Calculated properties

Crystal & Space group & Theory & Average interband dielectric loss factor ε″ over the 800–2500 nm band \\
\hline
Ca2Cu4GeP3 & P-4m2 & r²SCAN & 28 \\